DFT results

When Cd(0001) on YOF(0001) (rhombohedral oxyfluoride structure) is calculated with r²SCAN+rVV10 with HSE06 band edges, the electron Schottky barrier is 2.62 eV.

We ran r²SCAN+rVV10 with HSE06 band edges on the monoclinic TaSb2(10-1)/trigonal ZrS2(0001) interface (remark: this method failed a lab check: a barrier's change between two metals on one substrate) and found that its electron Schottky barrier is 0.29 eV and its hole Schottky barrier is 1.38 eV.

When W on Ga2AsP(110) is calculated with r²SCAN with HSE06 band edges (remark: this method failed a lab check: a barrier's change between two contacts on one III–V crystal; this method failed a lab check: a barrier's change between two nitrides or other such compounds on Si or Ge), the electron Schottky barrier is 0.75 eV and the hole Schottky barrier is 1.06 eV.

We ran r²SCAN with HSE06 band edges on the SiGe(001)–Tl interface and found that its electron Schottky barrier is 0.85 eV.

When the hexagonal Ti2GaC(0001)/hexagonal AlN(10-10) interface, fit 4 is calculated with r²SCAN+rVV10 with HSE06 band edges (remark: this method failed a lab check: a barrier's change between two metals on one substrate), the electron Schottky barrier is 2.44 eV and the hole Schottky barrier is 3.21 eV.

When the Al-terminated γ-LiAlO2-type LiAlO2(101)–Cu3Au(111) interface is calculated with r²SCAN+rVV10 with HSE06 band edges, the electron Schottky barrier is 3.27 eV.

We ran r²SCAN+rVV10 with HSE06 band edges on the rhombohedral Ti5Al2C3(0001)/hexagonal AlN(10-10) interface, fit 4 (remark: this method failed a lab check: a barrier's change between two metals on one substrate) and found that its electron Schottky barrier is 2.34 eV and its hole Schottky barrier is 3.30 eV.

When the cubic NiAl(110)/orthorhombic SrHfO3(010) interface, fit 3 is calculated with r²SCAN+rVV10 with HSE06 band edges (remark: this method failed a lab check: a barrier's change between two metals on one substrate), the electron Schottky barrier is 1.43 eV and the hole Schottky barrier is 4.31 eV.

When Si in place of Ge at the interface of Al(001) on Ge(001) (1.55×10¹⁴ per cm²) is calculated with r2SCAN (remark: an idealized interface; this method failed its lab check), the n-type Schottky barrier height is 0.16 eV and the valence-band Schottky barrier is 0.19 eV.

We ran r²SCAN with HSE06 band edges on the AlN(0001)–PtTe2 interface (remark: this method failed its lab check) and found that its electron Schottky barrier is 1.42 eV and its hole Schottky barrier is 4.19 eV.

When P63/mmc Ti2AlN(0001) on R-3c TeO3(01-12) is calculated with r²SCAN+rVV10 with HSE06 band edges (remark: this method failed a lab check: a barrier's change between two metals on one substrate), the electron Schottky barrier is -0.26 eV and the hole Schottky barrier is 3.40 eV.

When the tetragonal Ni3P(110)/tetragonal LaOBr(001) interface is calculated with r²SCAN+rVV10 with HSE06 band edges (remark: this method failed a lab check: a barrier's change between two metals on one substrate), the electron Schottky barrier is 1.62 eV and the hole Schottky barrier is 3.41 eV.

We ran r²SCAN+rVV10 with HSE06 band edges on the cubic HoTe(100)/cubic BaZrO3(100) interface (remark: this method failed a lab check: a barrier's change between two metals on one substrate; 4f levels left out) and found that its electron Schottky barrier is 0.0608 eV and its hole Schottky barrier is 4.62 eV.

We ran r²SCAN with HSE06 band edges on the Si(001)–Cu2As interface (remark: this method failed its lab check) and found that its electron Schottky barrier is 0.25 eV and its hole Schottky barrier is 0.87 eV.

When the CdS(10-10)–PtSn interface is calculated with r²SCAN with HSE06 band edges (remark: this method failed its lab check), the electron Schottky barrier is 0.11 eV and the hole Schottky barrier is 2.05 eV.

When the monoclinic Ni3Sn4(001)/cubic LaN(100) interface is calculated with r²SCAN+rVV10 with HSE06 band edges (remark: this method failed a lab check: a barrier's change between two metals on one substrate), the electron Schottky barrier is -0.31 eV and the hole Schottky barrier is 0.96 eV.

When the rhombohedral Ni3S2(21-31)/orthorhombic Si2N2O(110) interface is calculated with r²SCAN+rVV10 with HSE06 band edges (remark: this method failed a lab check: a barrier's change between two metals on one substrate), the electron Schottky barrier is 4.54 eV and the hole Schottky barrier is 2.11 eV.

We ran r²SCAN+rVV10 with HSE06 band edges on the X1 oxyorthosilicate-type La2SiO5(−101)–Li(110) interface and found that its electron Schottky barrier is 1.50 eV.

We ran r²SCAN with HSE06 band edges on Cu2Sb on Ga2AsSb(110) (remark: this method failed its lab check) and found that its electron Schottky barrier is 0.16 eV and its hole Schottky barrier is 0.25 eV.

We ran r²SCAN with HSE06 band edges on the GaAs(110)–ZrIr3 interface (remark: this method failed its lab check) and found that its electron Schottky barrier is 0.83 eV and its hole Schottky barrier is 0.40 eV.

When Pnma Ni3B(011) on Pnma Sr2Si(001) is calculated with r²SCAN+rVV10 with HSE06 band edges (remark: this method failed a lab check: a barrier's change between two metals on one substrate), the electron Schottky barrier is 0.39 eV and the hole Schottky barrier is 0.40 eV.

We ran r²SCAN with HSE06 band edges on the AlGaSb2(001)–YSn3 interface (remark: this method failed its lab check) and found that its electron Schottky barrier is 0.18 eV and its hole Schottky barrier is 0.67 eV.

When the tetragonal Hf3Ge(110)/fergusonite NdNbO4(010) interface is calculated with r²SCAN+rVV10 with HSE06 band edges (remark: this method failed a lab check: a barrier's change between two metals on one substrate; 4f levels left out), the electron Schottky barrier is 1.19 eV and the hole Schottky barrier is 3.99 eV.

We ran r²SCAN+rVV10 with HSE06 band edges on the Al2O3(100) (β-gallia type)–Cu(001) interface and found that its electron Schottky barrier is 2.57 eV. Measurements on Cu on Al2O3 (amorphous) find a Schottky barrier for electrons of 3.6 eV (ALD film on (100) Si, not crystallized, internal photoemission).